First-principles data

Q: What does DFT (LDA) give for RuBa₂H₆ (Fm3̄m, #225)?
A: The electron effective mass is 1.12 m₀.